According to DFT (r2SCAN), tetragonal Sr2AgAu3Al4 in P-4m2, no. 115 has a DOS(EF) (with SOC) of 0.45 per eV per atom.

According to DFT (r2SCAN), orthorhombic RbCoPuS3 in Cmcm, no. 63 has a DOS(EF) (with SOC) of 0.17 per eV per atom.

According to DFT (r2SCAN), orthorhombic Dy3Pt2Ga9 in Immm, no. 71 has a DOS(EF) (with SOC) of 0.28 per eV per atom.

According to r2SCAN+rVV10, orthorhombic BaNiBi2 in Cmcm, no. 63 has a DOS(EF) (with SOC) of 0.38 per eV per atom.

According to DFT (r2SCAN), orthorhombic CeAuAl in Pnma, no. 62 has a DOS(EF) (with SOC) of 0.98 per eV per atom.

According to DFT (r2SCAN), tetragonal ZrPt2Si2 in P4/nmm, no. 129 has a DOS(EF) (with SOC) of 0.42 per eV per atom and a binding energy per atom relative to free atoms (SOC included) of 5.99 eV atom⁻¹.

According to DFT (r2SCAN), tetragonal LaCoIrSn2 in P4/nmm, no. 129 has a DOS(EF) (with SOC) of 0.52 per eV per atom.

According to DFT (r2SCAN), monoclinic MgPt6B3 in Cm, no. 8 has a DOS(EF) (with SOC) of 0.25 per eV per atom and a binding energy per atom relative to free atoms (SOC included) of 5.50 eV atom⁻¹.